First-principles data

| crystal | space group | method | remark | result |
|---|---|---|---|---|
| V2RuGa | Immm, orthorhombic | r²SCAN | metallic, and in good metals electrons carry most of the heat | K/G 1.98; longitudinal sound velocity 5.87 km s⁻¹; transverse speed of sound 3.22 km s⁻¹; mean sound velocity v_m 3.59 km s⁻¹; Debye temperature (Θ_D) 449 K; minimal lattice thermal conductivity (k_min) 1.2 W m-1 K-1 |
| Sc2Ru5SiB2 | P4/mbm, tetragonal | r²SCAN | - | shear modulus G 114 GPa; Young's modulus E 295 GPa; Poisson's ratio (μ) 0.30; mass per unit volume 8.39 g/cm^3; B 240 GPa; universal elastic anisotropy index 0.06 |